First-principles data

Calculations on AlPdPt14 (space group Amm2) with r2SCAN yield a unit cell volume (32 atoms) of 485.8 Å³.
With LDA, we obtain for Ga3O7P (space group R3m) a unit cell volume (hexagonal axes) of 357.0 Å³, a number of atoms in the cell of 33 and a volume per atom of 10.82 Å³.
Calculations on L12 PdAu3 (space group Pm-3m) with PBEsol yield a unit cell volume (4 atoms) of 66.21 Å³ and a volume per atom of 16.55 Å³.
Calculations on CsLiHg2Br6 (space group R-3) with r²SCAN+rVV10 yield a unit cell volume (hexagonal axes) of 1072 Å³ and a number of formula units Z of 3.
With r²SCAN+SOC, we obtain for La2Mg3Sr (space group P4/mmm) a unit cell volume (Z = 1) of 199.7 Å³.
Calculations on La6Sb3Se2S (space group C2/m) with r2SCAN yield a unit cell volume of 758.7 Å³, a number of atoms in the cell of 24 and a volume per atom of 31.61 Å³.
Calculations on PtSe8Ti3 (space group P-3m1) with rVV10 yield a unit cell volume of 271.2 Å³ and a number of formula units Z of 1.
Calculations on Ag8Al4Y (space group I4/mmm) with r2SCAN yield a unit cell volume of 456.3 Å³ and a number of formula units Z of 2.
With r2SCAN, we obtain for Li2Se2Sr (space group I41/amd) a unit cell volume (20 atoms) of 514.4 Å³ and a volume per atom of 25.72 Å³.
With PET-OMat-S (machine-learned potential), we obtain for Ge4Ir3La2Rh (space group P-4m2) a unit cell volume of 190.3 Å³ and a number of formula units Z of 1.
Calculations on HfO2 (space group Pbcn) with PBEsol yield a unit cell volume (Z = 4) of 144.3 Å³ and a volume per atom of 12.02 Å³.
With r²SCAN+rVV10, we obtain for RbCuBr2 (space group Cmcm) a unit cell volume (16 atoms) of 467.4 Å³ and a volume per atom of 29.21 Å³.
Calculations on NaLiNiO2 (space group P3m1) with MACE-MPA-0 (machine-learned potential) yield a unit cell volume (Z = 1) of 55.53 Å³.
With r2SCAN, we obtain for CoRu3Ni4Si4 (space group Pm) a unit cell volume (12 atoms) of 138.9 Å³.
With PET-OMAD-S (machine-learned potential), we obtain for ReB2-type B2Ru (space group P63/mmc) a unit cell volume (Z = 2) of 52.61 Å³ and a volume per atom of 8.768 Å³.
Calculations on ordered Rb0.5Na0.5AgTe (space group P-3m1) with HSE06 yield a unit cell volume (6 atoms) of 182.0 Å³.